First-principles data

Se<sub>2</sub>Sn in No. 122 / r²SCAN+rVV10 / volume of the conventional unit cell (Z = 4): 365.5 Å³
Ti5Ga3 in Cmmm / DFT (r2SCAN) / conventional cell volume (Z = 2): 253.8 Å³ / volume per atom: 15.86 Å³
AlBaInTe<sub>4</sub> in No. 125 / hybrid DFT (HSE06) / cell volume: 531.8 Å³ / number of formula units Z: 2
Co<sub>2</sub>W in No. 12 / PET-OMat-S (machine-learned potential) / conventional cell volume (12 atoms): 146.5 Å³
EuPd3 in Pm-3m / DFT (r2SCAN) / volume of the unit cell (4 atoms): 71.64 Å³
O<sub>2</sub>Si in No. 148 / DFT (r2SCAN) / conventional cell volume (hexagonal axes): 966.6 Å³ / number of formula units Z: 18 / volume per atom: 17.90 Å³
Al<sub>2</sub>BaS<sub>4</sub> in No. 97 / DFT (r2SCAN) / unit cell volume: 360.4 Å³ / number of atoms in the cell: 14
Ca<sub>3</sub>PdSr in No. 160 / DFT (r2SCAN) / volume of the unit cell (hexagonal axes, Z = 3): 587.0 Å³ / volume per atom: 39.13 Å³
Nb4Rh4Bi3Sb in P-43m / PET-OMat-S (machine-learned potential) / unit cell volume (12 atoms): 254.1 Å³
La5Ag4Cu in P4/mmm / r²SCAN+rVV10 / unit cell volume (10 atoms): 264.8 Å³
CdMgO<sub>6</sub>TeZn in No. 33 / r²SCAN+rVV10 / unit cell volume: 473.6 Å³ / number of formula units Z: 4
As<sub>2</sub>CsPTh<sub>2</sub> in No. 156 / r²SCAN+rVV10 / volume of the conventional unit cell (Z = 1): 191.8 Å³
Cd3Hg2S4Se in R3m / hybrid DFT (HSE06) / conventional cell volume (hexagonal axes, 30 atoms): 790.6 Å³
Cu<sub>2</sub>FeIn<sub>4</sub> in No. 69 / DFT-PBEsol / unit cell volume (28 atoms): 495.3 Å³
corundum-type In<sub>2</sub>O<sub>3</sub> in No. 167 / DFT (r2SCAN) / unit cell volume (hexagonal axes, 30 atoms): 384.8 Å³ / volume per atom: 12.83 Å³
CaLa<sub>2</sub>Se<sub>4</sub> in No. 122 / DFT (r2SCAN) / cell volume V: 743.4 Å³ / number of atoms in the cell: 28
Fe<sub>2</sub>NiPd<sub>2</sub>Pt<sub>5</sub> in No. 1 / EAM (force field) / volume of the conventional unit cell (10 atoms): 135.8 Å³
SSe<sub>6</sub>TeW<sub>4</sub> in No. 8 / rev-vdW-DF2 / volume of the unit cell (24 atoms): 501.6 Å³ / volume per atom: 20.90 Å³
Cd<sub>2</sub>Te<sub>3</sub>Zn in No. 6 / DFT-PBEsol / volume of the unit cell: 384.7 Å³ / number of formula units Z: 2
Zr8O2N3 in C2/m / DFT (r2SCAN) / unit-cell volume: 385.8 Å³ / number of formula units Z: 2 / volume per atom: 14.84 Å³
Ti2Pb in P63/mmc / PET-OMat-S (machine-learned potential) / cell volume V (6 atoms): 115.9 Å³
CoIrSi<sub>4</sub>Ta<sub>2</sub>Zr<sub>2</sub> in No. 21 / BEEF-vdW / conventional cell volume: 327.4 Å³ / number of atoms in the cell: 20
Ag<sub>5</sub>Hf in No. 123 / DFT (LDA) / unit-cell volume (Z = 1): 100.2 Å³
Ge<sub>16</sub>O<sub>56</sub>VY<sub>15</sub> in No. 8 / DFT (r2SCAN) / conventional cell volume: 1936 Å³ / number of formula units Z: 2
Ba2Pd6BAs in R-3m / DFT (r2SCAN) / unit-cell volume (hexagonal axes): 586.5 Å³ / number of atoms in the cell: 30
antimonselite (Sb<sub>2</sub>Se<sub>3</sub>) / SCAN / unit cell volume: 568.4 Å³ / number of formula units Z: 4 / volume per atom: 28.42 Å³
FeNi<sub>2</sub> in No. 63 / DFT (r2SCAN) / conventional cell volume (Z = 4): 131.8 Å³
InGaAl3Sb5 in R3m / MACE-MPA-0 (machine-learned potential) / volume of the conventional unit cell (hexagonal axes): 931.0 Å³ / number of formula units Z: 3
Pd<sub>2</sub>Si<sub>2</sub>TiZr in No. 160 / hybrid DFT (HSE06) / cell volume V (hexagonal axes): 314.7 Å³ / number of formula units Z: 3 / volume per atom: 17.49 Å³
CGe<sub>8</sub>Pb in No. 160 / hybrid DFT (HSE06) / volume of the unit cell (hexagonal axes): 667.5 Å³ / number of atoms in the cell: 30
Cl<sub>3</sub>Re<sub>6</sub>Se<sub>8</sub>Tl in No. 2 / DFT (r2SCAN) / cell volume (Z = 2): 868.7 Å³ / volume per atom: 24.13 Å³
Ag in Im-3m / EAM (force field) / conventional cell volume: 35.34 Å³ / number of atoms in the cell: 2